Task: estimate the r2SCAN+rVV10 result for CuZn(OH)₃Cl [P2₁/m].
Answer: D_calc 3.65 g/cm^3, energy above the lowest-energy combination of other phases 1 meV/atom and cohesive energy per atom 3.68 eV atom⁻¹

Q: What does r2SCAN+rVV10 give for V₈O₇F₂ [P-3m1]?
A: The D_calc is 5.43 g/cm^3 and the cohesive energy per atom is 5.99 eV atom⁻¹.

Q: What does DFT (r2SCAN) give for NaLi₅Sn₂ intermetallic [R3m]?
A: The D_calc is 3.07 g/cm^3, the energy above the lowest-energy combination of other phases is 73 meV/atom, the cohesive energy per atom is 2.26 eV atom⁻¹ and the density of states at the Fermi level is 0.30 per eV per atom.

Task: estimate the DFT (r2SCAN) result for CsGa₃ intermetallic [I-4m2].
Answer: D_calc 5.45 g/cm^3, energy above the lowest-energy combination of other phases -39 meV/atom and cohesive energy per atom 2.53 eV atom⁻¹

Task: estimate the r2SCAN+rVV10 result for NaV2HSe2 [P4/mmm].
Answer: D_calc 4.48 g/cm^3 and cohesive energy per atom 4.02 eV atom⁻¹

Task: estimate the DFT (r2SCAN) result for BaMnCoP2 [Cmme].
Answer: D_calc 5.32 g/cm^3, energy above the lowest-energy combination of other phases 75 meV/atom, cohesive energy per atom 4.23 eV atom⁻¹ and density of states at the Fermi level 0.31 per eV per atom

Task: estimate the DFT (r2SCAN) result for KAc(SO₄)₂ [P-42m].
Answer: D_calc 4.18 g/cm^3, energy above the lowest-energy combination of other phases 49 meV/atom and cohesive energy per atom 5.00 eV atom⁻¹

Q: What does r2SCAN+U+rVV10 give for scacchite (MnCl₂)?
A: The D_calc is 3.05 g/cm^3 and the energy above the lowest-energy combination of other phases is -522 meV/atom.
As measured, it has a density of 2.93 g/cm³.

Task: estimate the r2SCAN+rVV10 result for lithium gold oxide (LiAuO₂) [C2/m].
Answer: D_calc 8.89 g/cm^3 and cohesive energy per atom 3.75 eV atom⁻¹

Q: What does r2SCAN+rVV10 give for (CH₆N₃)(BF₄) [R3m]?
A: The D_calc is 1.89 g/cm^3, the energy above the lowest-energy combination of other phases is 6 meV/atom and the cohesive energy per atom is 4.41 eV atom⁻¹.

Task: estimate the DFT-PBE result for Ti3VFe2P3 [Amm2].
Answer: D_calc 5.81 g/cm^3, energy above the lowest-energy combination of other phases 34 meV/atom, cohesive energy per atom 5.67 eV atom⁻¹ and density of states at the Fermi level 0.74 per eV per atom

Task: estimate the DFT (r2SCAN) result for cobalt iron oxide (Co₃Fe₃O₈) [C2/m].
Answer: D_calc 5.57 g/cm^3, energy above the lowest-energy combination of other phases 16 meV/atom and cohesive energy per atom 5.12 eV atom⁻¹